First-principles data

r2SCAN+rVV10 run on Cs3Tb3PuS8 (space group R-3m) finished: Pu-site m_spin magnitude (incl. SOC, excl. 4f moments) = 3.85 Bohr magnetons, total m_s (with SOC, excl. 4f) = 3.85 μB per formula unit